Simulation summary

DFT-PBEsol gives NiTcW2TaZr3C4 in P4mm, no. 99 a ΔH_f of -0.54 eV/atom.
DFT (r2SCAN) gives Ba2BiRhO6 in Fm-3m a maximum oxygen nuclear quadrupole resonance (NQR) frequency of 1.90 MHz.
hybrid DFT (HSE06) predicts that Ag2BeSiO4 in Pca21 has a calculated minimum vertical gap between the valence and conduction bands of 2.32 eV and a calculated E_g (with SOC) of 2.29 eV.
DFT (r2SCAN) gives lanthanum(III) molybdate (La2Mo3O12) in C2/c, no. 15 (T = 600 K) a median heat-carrier MFP of 4.5 nm, a median heat-carrier speed of 2.0 km/s and a median relaxation time of heat-carrying phonons of 2.2 ps.
DFT (r2SCAN) predicts that Al2Ba2Si3 in C2/m, no. 12 has a perceptual lightness L* of 71, a CIELAB a* of 3, a color parameter b* of -2 and a chroma (C*_ab) of 3.
r2SCAN+U gives Fe5LiO4F8 in Cmmm, no. 65 a density ρ of 4.28 g/cc and an energy relative to the most stable decomposition products of 15 meV/atom.
DFT (r2SCAN) gives ZnEuCsO3 in Cmcm, no. 63 a CBM effective mass of 10.00 m_0.
hybrid DFT (HSE06) gives Hf4Si2CO in P-3m1, no. 164 a ΔH_f of -1.06 eV/atom.
hybrid DFT (HSE06) gives W on the Ta site in barium metatantalate (BaTa2O6) in P-31m, no. 162 a (+1/0) CTL above the VBM of 3.69 eV, a (+1/0) CTL below the CBM of 2.24 eV, a (0/-1) CTL above the VBM of 4.52 eV, a (0/-1) CTL below the CBM of 1.42 eV, a (-1/-2) CTL above the VBM of 5.21 eV and a (-1/-2) CTL below the CBM of 0.72 eV.
r2SCAN+rVV10 gives NpYK2Se4 in P2/m, no. 10 a number of electrons in occupied 3p states per K atom of 6.0, an occupied K 3p band center relative to the valence band maximum of -14.56 eV, a number of electrons in occupied 4d states per Y atom of 1.7, a number of electrons in occupied 6d states per Np atom of 1.9, a number of electrons in occupied 5f states per Np atom of 4.2 and an occupied Np 5f band center relative to the valence band maximum of -0.70 eV.
DFT (r2SCAN) predicts that AgIrLa3 in P-1, no. 2 has a density of states at the Fermi level of 0.88 per eV per atom.
DFT (r2SCAN) predicts that BiYO3 in C2/c, no. 15 has a m_e* (DOS) of 0.70 m_0, a conduction band effective density of states N_c at 300 K of 1.5e+19 cm⁻³, a ΔE to next CB of 0.48 eV, a hole mass of 5.6 m_0, a hole density-of-states effective mass of 11 m_0 and a valence-band effective DOS at 300 K of 8.8e+20 cm⁻³.
r2SCAN+U gives PuPbLi2Cl8 in P-1, no. 2 a size of the spin moment per plutonium atom with spin-orbit interaction included of 3.67 μ_B and a net spin moment μ_S from a spin-orbit calculation of 3.85 μB per formula unit.
r2SCAN shifted to the HSE06 gap gives ErPS4 in I41/acd, no. 142 an index of refraction at 589 nm for light polarized perpendicular to the c-axis of 2.46 and a refractive index n in the crystallographic c direction at λ = 589 nm of 2.52.
DFT (r2SCAN) gives Y2HfN3 in Immm an intrinsic resistivity at 300 K of 16.0 micro-ohm cm.
DFT (r2SCAN) predicts that HfV2Al2In2 in Imm2 has a ΔH_f of -0.13 eV/atom.